Simulation summary

Task: estimate the r²SCAN result for Ti2NbBi (P4/mmm).
Answer: reflectance (450 nm) 52 %, reflectance (550 nm) 55 %, reflectance (633 nm) 53 % and reflectance (650 nm) 54 %

Task: estimate the r²SCAN result for GeAs (I4mm).
Answer: reflectance (450 nm) 64 %, reflectance (550 nm) 61 %, reflectance (633 nm) 56 % and reflectance (650 nm) 57 %

Q: What does r²SCAN give for ScMg4Zn7 (P3m1)?
A: The reflectance (450 nm) is 74 %, the reflectance (550 nm) is 73 %, the reflectance (633 nm) is 72 % and the reflectance (650 nm) is 72 %.

Q: What does r²SCAN give for Pt2GaAl3 (Pmc2_1)?
A: The reflectance (450 nm) is 52 %, the reflectance (550 nm) is 50 %, the reflectance (633 nm) is 53 % and the reflectance (650 nm) is 53 %.

Q: What does r²SCAN give for Nb12RuSn3 (Pmmm)?
A: The reflectance (450 nm) is 56 %, the reflectance (550 nm) is 61 %, the reflectance (633 nm) is 65 % and the reflectance (650 nm) is 66 %.

Task: estimate the r²SCAN result for HfAuSi (C2/m).
Answer: reflectance (450 nm) 49 %, reflectance (550 nm) 52 %, reflectance (633 nm) 50 % and reflectance (650 nm) 50 %

Q: What does r²SCAN give for LaPd2Pt (P4/mmm)?
A: The reflectance (450 nm) is 50 %, the reflectance (550 nm) is 50 %, the reflectance (633 nm) is 52 % and the reflectance (650 nm) is 52 %.

Task: estimate the r²SCAN result for CaAg10Ga2 (Fmmm).
Answer: reflectance (450 nm) 72 %, reflectance (550 nm) 79 %, reflectance (633 nm) 82 % and reflectance (650 nm) 82 %

Q: What does r2SCAN+rVV10 give for CaLa2Bi2 (P4/mbm)?
A: The reflectance (450 nm) is 39 %, the reflectance (550 nm) is 38 %, the reflectance (633 nm) is 39 % and the reflectance (650 nm) is 39 %.

Q: What does r²SCAN give for MoGaAl4 (P6_322)?
A: The reflectance (450 nm) is 57 %, the reflectance (550 nm) is 60 %, the reflectance (633 nm) is 56 % and the reflectance (650 nm) is 55 %.

Q: What does r²SCAN give for Ni3RuGe2 (Pmc2_1)?
A: The reflectance (450 nm) is 50 %, the reflectance (550 nm) is 52 %, the reflectance (633 nm) is 54 % and the reflectance (650 nm) is 54 %.

Q: What does r²SCAN give for Cu6AuGe (P-6m2)?
A: The reflectance (450 nm) is 61 %, the reflectance (550 nm) is 68 %, the reflectance (633 nm) is 75 % and the reflectance (650 nm) is 76 %.

Q: What does r²SCAN give for La4RuZn2 (C2/m)?
A: The reflectance (450 nm) is 56 %, the reflectance (550 nm) is 56 %, the reflectance (633 nm) is 59 % and the reflectance (650 nm) is 59 %.

Task: estimate the r²SCAN result for Ca2RhAs2 (C2/m).
Answer: reflectance (450 nm) 35 %, reflectance (550 nm) 38 %, reflectance (633 nm) 39 % and reflectance (650 nm) 42 %

Q: What does r²SCAN give for LaAu3Al2 (Cmmm)?
A: The reflectance (450 nm) is 48 %, the reflectance (550 nm) is 58 %, the reflectance (633 nm) is 52 % and the reflectance (650 nm) is 53 %.

Q: What does r²SCAN give for MoMnPt6 (P4/mmm)?
A: The reflectance (450 nm) is 63 %, the reflectance (550 nm) is 67 %, the reflectance (633 nm) is 65 % and the reflectance (650 nm) is 65 %.